Simulation summary

Na5Co3Mn2O10 [C2/m]
functional: DFT-r2SCAN
unit cell volume: 398.4 Å³
number of atoms in the cell: 40

ZrTiO4 [#12]
functional: DFT-r2SCAN
unit cell volume: 312.0 Å³
number of atoms in the cell: 24
volume per atom: 13.00 Å³

rock-salt LaS
functional: LAK
unit cell volume (Z = 4): 212.6 Å³

GaBN2 [#156]
functional: r2SCAN+rVV10
unit cell volume: 144.8 Å³
number of atoms in the cell: 12

Al5Sb4As [R-3m]
functional: DFT-PBEsol
unit cell volume (hexagonal axes, 30 atoms): 659.7 Å³

TiO2 [#92]
functional: PET-MAD-S 1.6 (machine-learned potential)
unit cell volume (12 atoms): 289.7 Å³
volume per atom: 24.14 Å³

NpSe4Cl6 [#2]
functional: r2SCAN+rVV10
unit cell volume (11 atoms): 320.3 Å³
volume per atom: 29.12 Å³

Sc2SbBi [#57]
functional: DFT-r2SCAN
unit cell volume: 429.0 Å³
number of formula units Z: 4
volume per atom: 26.81 Å³

MgHgSeS [R3m]
functional: DFT-r2SCAN
unit cell volume (hexagonal axes): 312.1 Å³
number of formula units Z: 3

VFe2Pt3 [#123]
functional: DFT-r2SCAN
unit cell volume: 83.56 Å³
number of formula units Z: 1

Ba6Zn2In [Immm]
functional: DFT-r2SCAN
unit cell volume (Z = 4): 1611 Å³

rock-salt LaAs
functional: DFT-PBEsol
unit cell volume (Z = 4): 228.5 Å³

IrCo4 [#139]
functional: DFT-PBEsol
unit cell volume: 112.2 Å³
number of formula units Z: 2

CdGeTeO6 [#149]
functional: DFT-r2SCAN
unit cell volume (Z = 1): 107.7 Å³
volume per atom: 11.97 Å³

LiAg6Al [#123]
functional: DFT-PBEsol
unit cell volume (Z = 1): 128.5 Å³

CBrN [#59]
functional: rVV10
unit cell volume (Z = 2): 128.1 Å³

MnPdO4 [#10]
functional: DFT-r2SCAN
unit cell volume: 58.86 Å³
number of formula units Z: 1

TiHf2NbO8 [#35]
functional: MACE-MPA-0 (machine-learned potential)
unit cell volume (24 atoms): 292.7 Å³

Ta6FeIr [#200]
functional: BEEF-vdW
unit cell volume (8 atoms): 135.2 Å³

Sn3Si [#229]
functional: DFT-r2SCAN
unit cell volume: 204.2 Å³
number of atoms in the cell: 8

Ba2Pt2H [#71]
functional: DFT-r2SCAN
unit cell volume: 278.1 Å³
number of formula units Z: 2

NbSi5C6 [#156]
functional: DFT-PBEsol
unit cell volume: 131.2 Å³
number of formula units Z: 1
volume per atom: 10.93 Å³

Ti4Pd [#139]
functional: EAM (force field)
remark: doubtful: it relaxed to a cell whose proportions differ from the given one's by over 8%
unit cell volume (10 atoms): 174.4 Å³

InGaO3 [#148]
functional: DFT-PBEsol
unit cell volume (hexagonal axes): 333.7 Å³
number of formula units Z: 6
volume per atom: 11.12 Å³

ScAlN2 [#123]
functional: PET-OMAD-S (machine-learned potential)
unit cell volume: 39.65 Å³
number of formula units Z: 1

L12 SnPt3
functional: PET-OMat-S (machine-learned potential)
unit cell volume: 66.89 Å³
number of atoms in the cell: 4
volume per atom: 16.72 Å³

TiS2 [#71]
functional: DFT-PBE
unit cell volume: 193.1 Å³
number of atoms in the cell: 12

Ni3HgAlGa [#47]
functional: DFT-PBEsol
unit cell volume (Z = 2): 154.2 Å³

NiC2N2S2 [C2/m]
functional: DFT (LDA)
unit cell volume: 201.1 Å³
number of formula units Z: 2
volume per atom: 14.36 Å³

BaSr4Mg4 [#139]
functional: SevenNet-l3i5 (machine-learned potential)
remark: doubtful: it relaxed to a cell whose proportions differ from the given one's by over 8%
unit cell volume: 711.6 Å³
number of formula units Z: 2
volume per atom: 39.53 Å³

Li2CrVO4 [#74]
functional: r2SCAN+U
unit cell volume (32 atoms): 282.2 Å³

AuCrO2 [#166]
functional: MACE-MPA-0 (machine-learned potential)
unit cell volume (hexagonal axes): 153.0 Å³
number of atoms in the cell: 12